DFT results

orthorhombic Y₄Ni₃Al in Pmm2, No. 25 by DFT (r2SCAN) -> ρλ along the worst axis 67.1 ×10⁻¹⁶ Ω m²
monoclinic Cu₅Au₂Zn₂ in C2, No. 5 by DFT (r2SCAN) -> ρλ along the worst axis 11.7 ×10⁻¹⁶ Ω m²
HoMg2Cu9 in P63/mmc by DFT (r2SCAN) -> ρλ along the worst axis 20.7 ×10⁻¹⁶ Ω m²
monoclinic Cr₆C₃N in C2/m, No. 12 by DFT (r2SCAN) -> ρλ along the worst axis 30.1 ×10⁻¹⁶ Ω m²
trigonal PdAuSn₂ in P-3m1, No. 164 by DFT (r2SCAN) -> ρλ along the worst axis 12.8 ×10⁻¹⁶ Ω m²
tetragonal Hf₂ZrNi₉ in P4/mmm, No. 123 by DFT (r2SCAN) -> ρλ along the worst axis 57.6 ×10⁻¹⁶ Ω m²
tetragonal Dy₂MgGe₂ in P4/mbm, No. 127 by DFT (r2SCAN) -> ρλ along the worst axis 47.1 ×10⁻¹⁶ Ω m²
MgZr2In3 in Cmmm by DFT (r2SCAN) -> ρλ along the worst axis 24.1 ×10⁻¹⁶ Ω m²
orthorhombic CaPtZn in Cmcm, No. 63 by DFT (r2SCAN) -> ρλ along the worst axis 28.3 ×10⁻¹⁶ Ω m²
hexagonal Pt₂As in P6₃/mmc, No. 194 by DFT (r2SCAN) -> ρλ along the worst axis 16.0 ×10⁻¹⁶ Ω m²
orthorhombic Sc₃ZnC₄ in Immm, No. 71 by DFT (r2SCAN) -> ρλ along the worst axis 34.4 ×10⁻¹⁶ Ω m²
tetragonal Ti₅Ir₃ in P4/mmm, No. 123 by DFT (r2SCAN) -> ρλ along the worst axis 39.7 ×10⁻¹⁶ Ω m²
tetragonal Ba₂Mg₄AgGe₃ in P-4m2, No. 115 by DFT (r2SCAN) -> ρλ along the worst axis 160 ×10⁻¹⁶ Ω m²
tetragonal La₂Pd₄ZnSi₃ in P-4m2, No. 115 by DFT (r2SCAN) -> ρλ along the worst axis 28.4 ×10⁻¹⁶ Ω m²
tetragonal BaMgGe in P4/nmm, No. 129 by DFT (r2SCAN) -> ρλ along the worst axis 302 ×10⁻¹⁶ Ω m²
monoclinic Sc₆ON₂ in C2/m, No. 12 by DFT (r2SCAN) -> ρλ along the worst axis 42.5 ×10⁻¹⁶ Ω m²
YMnAl3 in Pnma by DFT (r2SCAN) -> ρλ along the worst axis 47.4 ×10⁻¹⁶ Ω m², charge-current spin polarization Pj 45 %
tetragonal ScNiIn₅ in P4/mmm, No. 123 by DFT (r2SCAN) -> ρλ along the worst axis 22.2 ×10⁻¹⁶ Ω m²
tetragonal Ba₂Sr₂In₂N in I4₁/amd, No. 141 by DFT (r2SCAN) -> ρλ along the worst axis 235 ×10⁻¹⁶ Ω m², charge-current spin polarization Pj -23 %
tetragonal LaMg₆Ag₂ in P4/mmm, No. 123 by DFT (r2SCAN) -> ρλ along the worst axis 19.6 ×10⁻¹⁶ Ω m²
Sr2Pd3Zn2 in C2/m by DFT (r2SCAN) -> ρλ along the worst axis 23.2 ×10⁻¹⁶ Ω m²
tetragonal Pd₅Cu₄Au₄ in I4/m, No. 87 by DFT (r2SCAN) -> ρλ along the worst axis 14.5 ×10⁻¹⁶ Ω m²
monoclinic PtRhS₄ in C2/m, No. 12 by r²SCAN+rVV10 -> ρλ along the worst axis 38.4 ×10⁻¹⁶ Ω m²
tetragonal LaRuAsN in P4/nmm, No. 129 by DFT (r2SCAN) -> ρλ along the worst axis 28.4 ×10⁻¹⁶ Ω m²